Computed values

AsSe2 (space group C2/m, No. 12) was studied in rev-vdW-DF2, where its magnetic moment per formula unit equals 0.00 μB.
Sn4Ti5 (space group P6_3/mcm, No. 193) was studied in r2SCAN (remark: the magnetic order is undecided), where its net magnetic moment per formula unit equals 0.85 μB.
Ag3F14Ti2 (space group P1, No. 1) was studied in r2SCAN+U, where its net magnetic moment per formula unit equals 1.00 μB.
Nb6Ru5Ta (space group Cmmm, No. 65) was studied in r2SCAN, where its net moment per formula unit equals 0.53 μB.
Within PBE, Fe3Pd (space group Fm-3m, No. 225) is found to have a net moment of 8.70 μB/formula unit.
Within r2SCAN+rVV10, NbS4Se2V2 (space group P3m1, No. 156) is found to have a net moment of 0.91 μB per formula unit.
Ti2PdAl3 (space group R-3m) was studied in MS1 (remark: another spin order may be lower), where its total magnetic moment per formula unit equals 2.31 μB.
Li4Mn3V3W2O16 (space group Cm) was studied in r2SCAN+U (remark: the magnetic order is undecided), where its total magnetic moment equals 0.00 μB/formula unit.
B4Co3Re3W2 (space group Pm, No. 6) was studied in PBE, where its total spin moment per formula unit equals 0.00 μB.
Cr3O8Zn2 (space group P-1, No. 2) was studied in r2SCAN+U, where its net magnetic moment equals 6.00 μB per formula unit.
Within HSE06, β-AsLiSe2 is found to have a total spin moment per formula unit of 0.00 μB.
Al3CrZr24N32 (space group I4/mmm) was studied in r2SCAN (remark: the magnetic order is undecided), where its total spin moment equals 2.84 μB per formula unit.
Within r2SCAN, GaSi2Ti8 (space group C2/m, No. 12) is found to have a magnetic moment of 0.00 μB/formula unit.
Within r2SCAN+U, Mn2O3 (space group R-3, No. 148) is found to have a magnetic moment per formula unit of 0.00 μB.
Within r2SCAN, Al5InTi6 (space group Immm, No. 71) is found to have a total magnetic moment of 0.00 μB/formula unit.
Au2V (space group Cmcm, No. 63) was studied in r2SCAN (remark: other calculations of this phase find no net moment), where its net magnetic moment per formula unit equals 2.10 μB.